DFT results

non-crystalline (TiO2)0.471(HfO2)0.325(WO3)0.157(Ta2O5)0.047
functional: r2SCAN+rVV10
remark: a learned potential made the glass
vibrational entropy S_vib at room temperature: 2.33 k_B per atom
energy of zero-point motion: 72.4 meV per atom

a-Fe82P18 (at.%)
functional: r2SCAN meta-GGA
remark: a learned potential made the glass; some cells are partly ordered
vibrational entropy S_vib at room temperature: 3.43 k_B per atom
energy of zero-point motion: 39.6 meV per atom

non-crystalline As45S55 (at.%)
functional: r2SCAN+rVV10
remark: a learned potential made the glass
vibrational entropy S_vib at room temperature: 4.13 k_B per atom
energy of zero-point motion: 36.6 meV per atom

a-Co45Fe21B34 (at.%)
functional: r2SCAN meta-GGA
remark: a learned potential made the glass
vibrational entropy S_vib at room temperature: 2.60 k_B per atom
energy of zero-point motion: 58.4 meV per atom

non-crystalline Al0.42Si0.36Hf0.22O1.28N0.34
functional: r2SCAN+rVV10
remark: a learned potential made the glass
vibrational entropy S_vib at room temperature: 1.76 k_B per atom
energy of zero-point motion: 91.8 meV per atom

a-Co60Ti19Si7B14 (at.%)
functional: r2SCAN meta-GGA
remark: a learned potential made the glass
vibrational entropy S_vib at room temperature: 3.03 k_B per atom
energy of zero-point motion: 47.6 meV per atom

a-Ca68Ti20Mg12 (at.%)
functional: r2SCAN meta-GGA
remark: a learned potential made the glass; the alloy has partly unmixed
vibrational entropy S_vib at room temperature: 4.77 k_B per atom
energy of zero-point motion: 24.6 meV per atom

a-Cu59Pd13Zr7B21 (at.%)
functional: r2SCAN meta-GGA
remark: a learned potential made the glass
vibrational entropy S_vib at room temperature: 3.66 k_B per atom
energy of zero-point motion: 41.2 meV per atom

non-crystalline Ge10Se57S33 (at.%)
functional: r2SCAN+rVV10
remark: a learned potential made the glass
vibrational entropy S_vib at room temperature: 4.73 k_B per atom
energy of zero-point motion: 31.9 meV per atom